Simulation summary

According to DFT-r2SCAN, La2Bi2O7 in Fd-3m, #227 has an EFG V_zz (La) of -10.7 ×10²¹ V/m², a quadrupole asymmetry parameter for lanthanum of 0.00, an unsigned quadrupole coupling constant (QCC) of La of 53.1 MHz, a highest zero-field quadrupole resonance frequency of the La nuclei of 11.4 MHz, an EFG V_zz (Bi) of 19.0 ×10²¹ V/m² and a quadrupole asymmetry parameter for bismuth of 0.00.
At the r2SCAN with HSE06 band edges level, a boron-on-nitrogen antisite defect in β-lithium boron nitride (site 4e at 0.07 0.56 0.78, in the growth that favours it most) shows a formation energy with the Fermi level at midgap of 3.25 eV.
At the r2SCAN+rVV10 with dielectric-dependent hybrid r2SCAN band edges level, the tetragonal CuGaSe2 (110)/zinc-blende BeTe (110) heterointerface shows an E_v(CuGaSe2) - E_v(BeTe) of 0.08 eV.
At the HISS level, Ge2PtSe6 in C2/m, #12 shows a theoretical bandgap of 1.08 eV.
At the DFT-r2SCAN level, Tl2SrCaF6 in P2_1/c, #14 shows an EFG V_zz (Tl) of -3.83 ×10²¹ V/m², a quadrupole asymmetry parameter for thallium of 0.78, an EFG V_zz (Sr) of -3.06 ×10²¹ V/m², a quadrupole asymmetry parameter for strontium of 0.91, an unsigned quadrupole coupling constant (QCC) of Sr of 22.5 MHz and a highest zero-field quadrupole resonance frequency of the Sr nuclei of 3.49 MHz.
At the PET-MAD-S 1.6 (machine-learned potential) level, the (110) surface of PtSi2 in Pnnm, #58 (12.3 Å film) shows a γ_surf of 1.58 J/m2.
At the DFT-r2SCAN level, the (100) surface of Hf3Sn2S8 in C2/m, #12 (top layer Sn, then 4 S, from the bulk band edges) shows a surface ionisation energy of 5.03 eV.
At the r2SCAN+rVV10 level, non-crystalline In0.52Zn0.48Ox (remark: a learned potential made the glass; this method failed its lab check; its conductivities tend to be low) shows a 100 K thermal conductivity by the Allen-Feldman (AF) method of 0.465 W m⁻¹ K⁻¹, a 150 K thermal conductivity by the Allen-Feldman (AF) method of 0.600 W m⁻¹ K⁻¹, a 200 K thermal conductivity by the Allen-Feldman (AF) method of 0.691 W m⁻¹ K⁻¹, a 250 K thermal conductivity by the Allen-Feldman (AF) method of 0.752 W m⁻¹ K⁻¹, a 400 K thermal conductivity by the Allen-Feldman (AF) method of 0.842 W m⁻¹ K⁻¹ and a 500 K thermal conductivity by the Allen-Feldman (AF) method of 0.868 W m⁻¹ K⁻¹.
According to DFT-r2SCAN, Zr2Cu in I4/mmm, #139 has an Eliashberg coupling constant λ of 0.49, a Σλ_ν/λ for the three lowest phonon branches (ν = 1–3) of 65 %, a superconducting critical temperature T_c of 0.59 K, an anisotropic T_c of 0.93 K, a McMillan superconducting critical temperature of 0.72 K and a superconducting transition temperature from the Allen–Dynes formula of 0.74 K. In the lab, it shows a superconducting temperature of 1 K.
At the DFT-r2SCAN level, Rb2RhTe3O12 in R-3m, #166 shows a maximum local spin magnetic moment μ_spin within a sphere of 0.50 Bohr magnetons.
According to r2SCAN with spin–orbit coupling, holes in CuIn3P2S2 in P-4m2 (remark: The undoped crystal's own electrons and holes change the coefficient by 10 μV/K or more up to 10¹⁸ per cm³ at 300 K, up to 10¹⁹ at 600 K and up to 10²⁰ at 900 K, and the second set's often at heavier doping and lower temperature too. Those values, of which some even have their sign reversed, hang on the gap, and on giving electrons and holes the same relaxation time. r2SCAN usually makes a gap too narrow. HSE06 gives these bands a gap of 1.02 eV) has a highest power factor normalised by the relaxation time at room temperature of 12 ×10¹⁰ W/(m K² s), a highest power factor normalised by the relaxation time at 600 K of 25 ×10¹⁰ W/(m K² s) and a highest power factor normalised by the relaxation time at 900 K of 37 ×10¹⁰ W/(m K² s).
According to r2SCAN with HSE06 band edges, interstitial V in Cu3VSe4 in P-43m (in the growth that favours it most) (remark: further charges may be stable) has a ΔE_f(q = +2) with the Fermi energy at the VBM of 0.86 eV, a ΔE_f(q = +1) with the Fermi energy at the VBM of 1.38 eV, a ΔE_f(q = 0) with the Fermi energy at the VBM of 2.38 eV and a ΔE_f(q = -1) with the Fermi energy at the VBM of 3.69 eV.
At the r2SCAN, intrinsic part, bands filled at 300 K level, MgPt7 in Fm-3m, #225 shows a SHC for spin along the spin-current direction (r2SCAN) of 0 ħ/e S/cm and a r2SCAN SHC of 2094 ħ/e S/cm.
At the r2SCAN+U+rVV10 level, Cs4CaMn3Cl12 in Im-3m, #229 shows a maximum local spin magnetic moment μ_spin within a sphere of 4.46 Bohr magnetons.
At the r2SCAN, of the electrons alone, at long wavelengths level, LiAl4O5(OH)3 in Pm shows an optical anisotropy Δn of 0.029 and an index of refraction of 1.711.
According to r2SCAN+rVV10, the (101) surface of CuNb3O8 in P2_1/c, #14 has a surface ionisation energy I at the semilocal level of 5.82 eV and a surface χ (semilocal DFT) of 4.98 eV.